crystal & symmetry & theory & result \\
\hline
Sc$_8$Se$_3$Te & P3m1, trigonal & r2SCAN+D3(BJ) & unit cell volume 277.5 Å³; number of formula units Z 1 \\
Pb$_6$S$_3$SeTe$_2$ & C2/m, monoclinic & PET-OMat-S (machine-learned potential) & cell volume V (24 atoms) 724.3 Å³; volume per atom 30.18 Å³ \\
SnSiO4 & Cmmm & PW91 & unit cell volume 125.0 Å³; number of formula units Z 2 \\
Co$_4$IrNi$_3$ & P3m1, trigonal & PET-OMat-S (machine-learned potential) & volume of the unit cell (Z = 1) 92.31 Å³ \\
AuO$_2$PSr$_3$ & Cmme, orthorhombic & r2SCAN meta-GGA & cell volume 607.0 Å³; number of atoms in the cell 28; volume per atom 21.68 Å³ \\
MoAl5 & P6322 & BLYP & unit cell volume 192.5 Å³; number of atoms in the cell 12 \\
Hg$_2$Se$_3$Te$_2$Zn$_3$ & Cm, monoclinic & DFT (PBEsol) & unit cell volume 539.6 Å³; number of formula units Z 2; volume per atom 26.98 Å³ \\
Ga2AlNAs2 & I-4m2 & r2SCAN meta-GGA & unit cell volume (12 atoms) 222.4 Å³; volume per atom 18.53 Å³ \\
Co$_2$Ge$_2$Hf & I4/mmm, tetragonal & MS0 & unit-cell volume 138.5 Å³; number of atoms in the cell 10 \\
zinc-blende cadmium(II) telluride & - & MACE-MPA-0+D3(BJ) (machine-learned potential) & cell volume 280.8 Å³; number of formula units Z 4 \\
AgAu$_2$Ni$_3$Sn$_2$ & Amm2, orthorhombic & r2SCAN meta-GGA & unit-cell volume 255.5 Å³; number of formula units Z 2; volume per atom 15.97 Å³ \\
Mg2CdHgSe4 & I-4 & DFT (PBEsol) & volume of the unit cell 436.1 Å³; number of atoms in the cell 16; volume per atom 27.26 Å³ \\
CaO$_3$Sb & R-3, rhombohedral & r2SCAN+D3(BJ) & unit cell volume (hexagonal axes, Z = 6) 417.0 Å³ \\
AlIn$_2$Se$_3$ & P1, triclinic & rev-vdW-DF2 & unit-cell volume 338.2 Å³; number of atoms in the cell 12 \\
BaLaH5 & C2/c & HSE06 hybrid DFT & unit-cell volume 453.4 Å³; number of formula units Z 4 \\
TiMnAl & Cmcm & r2SCAN meta-GGA & unit cell volume (Z = 8) 368.4 Å³; volume per atom 15.35 Å³ \\
Al$_5$As$_7$PSb$_3$ & Pm, monoclinic & r2SCAN meta-GGA & conventional cell volume (Z = 1) 403.4 Å³; volume per atom 25.21 Å³ \\
As$_2$GaIn$_3$NSb & Cm, monoclinic & DFT (PBEsol) & unit cell volume (Z = 2) 392.0 Å³ \\
ScIn3S6 & C2/c & r2SCAN+rVV10 & cell volume 1865 Å³; number of formula units Z 8 \\
Hf$_2$N$_3$W & I4/mmm, tetragonal & DFT-LDA & volume of the conventional unit cell 128.4 Å³; number of formula units Z 2 \\
K$_2$Mn$_2$S$_6$U & C2/m, monoclinic & r2SCAN meta-GGA & unit cell volume 546.5 Å³; number of atoms in the cell 22 \\
Li$_2$NaS$_6$Y$_3$ & C2/m, monoclinic & PET-OMAD-S (machine-learned potential) & volume of the unit cell 492.1 Å³; number of formula units Z 2 \\
CuAu-ordered AlAs$_2$Ga & - & DFT (PBE) & cell volume V 96.27 Å³; number of formula units Z 1 \\
CoI$_{12}$Lu$_6$ & R-3, rhombohedral & r2SCAN+U+rVV10 & volume of the conventional unit cell (hexagonal axes) 2022 Å³; number of atoms in the cell 57; volume per atom 35.48 Å³ \\
As$_5$BGa$_3$In & Cm, monoclinic & r2SCAN meta-GGA & cell volume (20 atoms) 434.7 Å³ \\
VCoIrZn & F-43m & r2SCAN meta-GGA & cell volume V 205.1 Å³; number of atoms in the cell 16 \\
rubidium tantalate & Cmmm, orthorhombic & r2SCAN meta-GGA & unit cell volume (Z = 4) 279.1 Å³; volume per atom 13.95 Å³ \\
Ge$_2$N$_4$Si & Pm, monoclinic & DFT (PBEsol) & unit-cell volume 165.9 Å³; number of formula units Z 2 \\
Ta5WMo4 & P4/mmm & HSE06 hybrid DFT & conventional cell volume (10 atoms) 165.6 Å³ \\
S$_6$Sn$_2$Ti & P-3m1, trigonal & CHGNet 0.3.0+D3(BJ) (machine-learned potential) & cell volume 188.9 Å³; number of formula units Z 1 \\
O$_4$SeSn & C2/c, monoclinic & DFT (PBEsol) & volume of the unit cell 365.7 Å³; number of atoms in the cell 24 \\
Al$_2$BLuOs$_2$ & P4/mmm, tetragonal & HSE06 hybrid DFT & unit cell volume 93.50 Å³; number of formula units Z 1; volume per atom 15.58 Å³ \\